Task: estimate the r2SCAN with HSE06's shift result for a-Ag–Te (13 at.% Ag and 87 at.% Te) (remark: a learned potential made the glass).
Answer: real part of the refractive index at 1550 nm 5.465